Calculated properties

With DFT (r2SCAN), we obtain for Zr5BBi3 (P63/mcm) an energy of formation of -0.6 eV/atom.
With r²SCAN+rVV10, we obtain for monoclinic Sr8RhCu2 (C2/m) an energy of formation of 0.0 eV/atom.
Calculations on orthorhombic NbPd3Pt5 (Imm2) with DFT (PBEsol) yield an energy of formation of -0.4 eV/atom.
Calculations on monoclinic RbSrMnCl5 (C2/c) with r²SCAN+U+rVV10 yield an energy of formation of -2.2 eV/atom.
With DFT (r2SCAN), we obtain for tetragonal W2Mo3 (I4/mmm) an energy of formation of 0.0 eV/atom.
With PET-OMAD-S (machine-learned potential), we obtain for orthorhombic Ta2NbW5 (Cmmm) an energy of formation of -0.1 eV/atom.
With hybrid DFT (HSE06), we obtain for monoclinic Bi4As2Se3O (Cm) (remark: doubtful: it includes the strain energy of another functional's geometry) an energy of formation of -0.3 eV/atom.
Calculations on monoclinic Na2DyTmSe4 (P2/m) with r²SCAN+rVV10 yield an energy of formation of -2.0 eV/atom.